Simulation summary

Ga2AlP2N in Imm2 was studied in DFT (r2SCAN), where its hole effective mass (harmonic mean over directions) equals 0.442 m_e.

Sr2AuN in R-3m was studied in DFT (r2SCAN) (remark: doubtful), where its hole effective mass (harmonic mean over directions) equals 1.663 m_e.

Within DFT (PBEsol), Sn3Si2GeN8 in Cm is found to have a hole effective mass (harmonic mean over directions) of 0.691 m_e.

CaCsI$_3$ in Cmcm was studied in LAK, where its hole effective mass (harmonic mean over directions) equals 1.020 m_e.

Within r2SCAN+rVV10, CdTlFCl$_2$ in P2$_1$/m (remark: doubtful) is found to have a hole effective mass (harmonic mean over directions) of 1.718 m_e.

Within TPSS, BAlN2 in Pca21 (-1.5% biaxial strain in the (001) plane) is found to have a hole effective mass (harmonic mean over directions) of 0.659 m_e, an E(ε) − E(0) of 7.204 meV per atom and an average in-plane stress (σ$_{xx}$ + σ$_{yy}$)/2 (tensile > 0) of -9.698 GPa.

Within DFT (r2SCAN), K4Mg2SnSi in Amm2 is found to have a hole effective mass (harmonic mean over directions) of 0.997 m_e, a Hill shear modulus of 9.09 GPa, an isotropic Young's modulus in the Voigt–Reuss–Hill (VRH) scheme of 22.79 GPa, a ν$_H$ of 0.253 and an isotropic aggregate V$_P$ of 3.726 km/s.

Within DFT (r2SCAN), RbLiMoO4 in I-4 (remark: doubtful) is found to have a hole effective mass (harmonic mean over directions) of 5.015 m_e.

Within MGGAC, TiSrO$_3$ in Amm2 (on the lattice of BaTiO3) is found to have a hole effective mass (harmonic mean over directions) of 1.324 m_e.

Within DFT (PBEsol), Mg$_2$GeSiN$_4$ in I$\bar{4}$ (remark: doubtful) is found to have a hole effective mass (harmonic mean over directions) of 1.381 m_e.

Within WC, SnTl$_2$Cl$_6$ in Fm$\bar{3}$m (+1.5% biaxial strain in the (001) plane) (remark: doubtful) is found to have a hole effective mass (harmonic mean over directions) of 1.453 m_e.

Within DFT (PBEsol), SnCdK$_2$S$_4$ in I$\bar{4}$ is found to have a hole effective mass (harmonic mean over directions) of 0.786 m_e.